Cr2Co5Ni (space group I4/mmm) was studied in PET-OMat-S (machine-learned potential), where its conventional cell volume (16 atoms) equals 172.8 Å³. Within LDA, CuAu-I Ga0.5Al0.5As is found to have a conventional cell volume (4 atoms) of 89.44 Å³.